First-principles data

Within r2SCAN+rVV10, the (001) surface of K2SbAs (P21/c) is found to have a surface energy of 0.28 J/m².
Within r2SCAN+SOC, rhombohedral Zr$_2$S$_3$(11$\bar{2}$0) (R$\bar{3}$, No. 148) (9.2 Å thin film) (remark: doubtful: it includes the strain energy of another functional's geometry) is found to have a surface energy of 0.83 J/m².